Simulation summary

crystal & space group & method & result \\
\hline
C17H16Cl2FePdS2 & P-1 & r2SCAN+rVV10 & occupation n_3d per Fe atom 6.7; normalized first moment of the occupied Fe 3d projected density of states about the VBM -0.63 eV; occupation n_4d per Pd atom 8.9; normalized first moment of the occupied Pd 4d projected density of states about the VBM -2.33 eV; occupation n_2p per C atom 3.1; occupation n_1s per H atom 0.7 \\
Ag4Au4Sn & I4/mmm & r2SCAN & occupation n_4d per Ag atom 9.9; centroid of the occupied Ag 4d PDOS (E_F = 0) -4.88 eV; occupation n_5d per Au atom 9.8; centroid of the occupied Au 5d PDOS (E_F = 0) -4.44 eV; occupation n_5s per Sn atom 1.7; centroid of the occupied Sn 5s PDOS (E_F = 0) -7.60 eV \\
La3Pd4Zn4 & C2/m & r2SCAN & occupation n_3d per Zn atom 10; centroid of the occupied Zn 3d PDOS (E_F = 0) -7.42 eV \\
C4H12Cl4Se2Te & P21/c & r2SCAN+rVV10 & occupation n_5p per Te atom 2.8; occupation n_4p per Se atom 3.8; occupation n_3p per Cl atom 5.5; normalized first moment of the occupied Cl 3p projected density of states about the VBM -2.42 eV \\
Ta6NbRu & I4/mmm & r2SCAN & occupation n_5d per Ta atom 4.0; centroid of the occupied Ta 5d PDOS (E_F = 0) -1.93 eV; occupation n_4d per Nb atom 4.5; centroid of the occupied Nb 4d PDOS (E_F = 0) -1.81 eV; occupation n_4d per Ru atom 7.2; centroid of the occupied Ru 4d PDOS (E_F = 0) -2.75 eV \\
C28H28N2O4 & P-1 & r2SCAN+rVV10 & occupation n_2p per N atom 3.2; normalized first moment of the occupied N 2p projected density of states about the VBM -4.68 eV \\
Ta3Mn2 & P4/mmm & r2SCAN & occupation n_5d per Ta atom 4.0; centroid of the occupied Ta 5d PDOS (E_F = 0) -2.61 eV; occupation n_3d per Mn atom 6.0; centroid of the occupied Mn 3d PDOS (E_F = 0) -1.92 eV \\
C17H15N7O & P-1 & r2SCAN+rVV10 & occupation n_2p per C atom 2.7; normalized first moment of the occupied C 2p projected density of states about the VBM -5.00 eV; occupation n_1s per H atom 0.7; normalized first moment of the occupied H 1s projected density of states about the VBM -6.09 eV; occupation n_2p per O atom 4.7; normalized first moment of the occupied O 2p projected density of states about the VBM -3.04 eV \\
Ti12Al3Ge & Pmmm & r2SCAN & occupation n_3d per Ti atom 2.9; centroid of the occupied Ti 3d PDOS (E_F = 0) -1.28 eV; occupation n_3p per Al atom 2.7; centroid of the occupied Al 3p PDOS (E_F = 0) -2.31 eV; occupation n_4s per Ge atom 1.4; centroid of the occupied Ge 4s PDOS (E_F = 0) -9.35 eV \\
Ba2Mg2Zn3 & C2/m & r2SCAN & occupation n_5p per Ba atom 6.0; centroid of the occupied Ba 5p PDOS (E_F = 0) -14.03 eV; occupation n_3d per Zn atom 10; centroid of the occupied Zn 3d PDOS (E_F = 0) -7.24 eV \\
Mg2Pt3Zn2 & C2/m & r2SCAN & occupation n_5d per Pt atom 9.4; centroid of the occupied Pt 5d PDOS (E_F = 0) -3.24 eV; occupation n_3d per Zn atom 10; centroid of the occupied Zn 3d PDOS (E_F = 0) -7.14 eV \\
Hf4Co2Al5 & P2/m & r2SCAN & occupation n_5d per Hf atom 3.2; centroid of the occupied Hf 5d PDOS (E_F = 0) -2.35 eV; occupation n_3d per Co atom 7.8; centroid of the occupied Co 3d PDOS (E_F = 0) -2.19 eV; occupation n_3p per Al atom 2.3; centroid of the occupied Al 3p PDOS (E_F = 0) -2.94 eV \\